Computed values

Calculations on MnTiO4 (P2/c) with r2SCAN+U yield an E_hull of 28 meV per atom and a theoretical density of 4.75 g/cm^3.
With r2SCAN+rVV10, we obtain for stannite Cu2CdSiTe4 an E_hull of 8 meV per atom, an E_coh of 3.26 eV atom⁻¹, a theoretical density of 5.86 g/cm^3 and an energy of formation including the spin-orbit interaction of -0.196 eV atom⁻¹. Measurements on it find a density of 5.8811 g/cm³ (tetragonal, calculated from X-ray cell).
With r2SCAN+U+rVV10, we obtain for Cd3CoCl8 (R-3m, rhombohedral) an E_hull of 11 meV per atom and a theoretical density of 3.95 g/cm^3.
Calculations on Pb2MgO2Cl2 (C2/m, monoclinic) with r2SCAN+rVV10 yield an E_hull of 50 meV per atom, an E_coh of 4.18 eV atom⁻¹, a theoretical density of 6.40 g/cm^3 and an energy of formation including the spin-orbit interaction of -1.768 eV atom⁻¹.
With r2SCAN+rVV10, we obtain for KLiScCl5 (C2/c) an E_hull of 28 meV per atom, an E_coh of 4.03 eV atom⁻¹ and a theoretical density of 2.16 g/cm^3.
Calculations on RbKAgBr3 (P21/m) with r2SCAN+rVV10 yield an E_hull of 38 meV per atom, an E_coh of 3.00 eV atom⁻¹ and a theoretical density of 3.75 g/cm^3.
Calculations on SrZnAsO (P-3m1, trigonal) with r2SCAN yield an E_hull of 23 meV per atom, an E_coh of 3.84 eV atom⁻¹ and a theoretical density of 5.16 g/cm^3.
Calculations on RbNb3O6(TeO3)2 (Pbcm, orthorhombic) with r2SCAN yield an E_hull of 0.0 meV per atom, an E_coh of 5.54 eV atom⁻¹, a theoretical density of 5.08 g/cm^3 and an energy of formation including the spin-orbit interaction of -2.277 eV atom⁻¹.